{"formula": "bytízite (Cu3SbSe3)", "case": "Te substituting for Sb", "xc": "hybrid DFT (HSE06)", "(-/+) CTL above the VBM [eV]": 0.40, "(-/+) CTL below the CBM [eV]": 0.92}
{"formula": "orthorhombic GeS2", "sg": "Fdd2", "case": "S vacancy, site 16b at 0.06 0.37 0.82", "xc": "r2SCAN+rVV10 with HSE06 band edges", "(0/2+) CTL above the VBM [eV]": 0.89, "(0/2+) CTL below the CBM [eV]": 2.63, "(-/0) CTL above the VBM [eV]": 2.42, "(-/0) CTL below the CBM [eV]": 1.10, "(2-/-) CTL above the VBM [eV]": 2.79, "(2-/-) CTL below the CBM [eV]": 0.74}
{"formula": "P2 Sr2 Zn1", "sg": "Cmc2_1, No. 36", "case": "Li substituting for Sr, site 4a at 0 0.03 0", "xc": "hybrid DFT (HSE06)", "(-/0) CTL above the VBM [eV]": 0.02, "(-/0) CTL below the CBM [eV]": 1.52}
{"formula": "O3 Sn1 Ti1", "sg": "P2_1/m, No. 11", "case": "Nb substituting for Ti", "xc": "r2SCAN+rVV10 with HSE06 band edges", "(-/0) CTL above the VBM [eV]": 2.58, "(-/0) CTL below the CBM [eV]": 0.50}
{"formula": "Li1 Nb3 O8", "sg": "Cmcm, No. 63", "case": "Nb antisite on the Li site", "xc": "hybrid DFT (HSE06)", "(3+/4+) CTL above the VBM [eV]": 2.87, "(3+/4+) CTL below the CBM [eV]": 1.28}
{"formula": "MgCd2ZnTe4", "sg": "I-4", "case": "interstitial H", "xc": "hybrid DFT (HSE06)", "(-/+) CTL above the VBM [eV]": 1.24, "(-/+) CTL below the CBM [eV]": 0.91}
{"formula": "ScAsS3", "sg": "Pnma", "case": "Sc vacancy", "xc": "r2SCAN+rVV10 with HSE06 band edges", "remark": "further charges may be stable", "(-/+) CTL above the VBM [eV]": 0.86, "(-/+) CTL below the CBM [eV]": 0.73, "(3-/-) CTL above the VBM [eV]": 1.20, "(3-/-) CTL below the CBM [eV]": 0.39}
{"formula": "Aurivillius-phase SrBi2Nb2O9", "sg": "Cmc2_1, No. 36", "case": "Li substituting for Sr", "xc": "r2SCAN with HSE06 band edges", "remark": "further charges may be stable", "(-/+) CTL above the VBM [eV]": 0.76, "(-/+) CTL below the CBM [eV]": 2.88}